First-principles data

r²SCAN run on WC-type ZrTe finished: volume of the unit cell (Z = 1) = 48.52 Å³
PET-MAD-S 1.6 (machine-learned potential) run on CuGa2PS2 (I-4m2) finished: volume of the unit cell (12 atoms) = 230.7 Å³
SG4 run on Nb-W-Ru-Cu compound NbWRuCu₅ (Pmm2) finished: unit cell volume (Z = 1) = 105.2 Å³
PBE run on lithium barium phosphide (LiBaP) (P6̄m2) finished: unit cell volume (Z = 1) = 76.17 Å³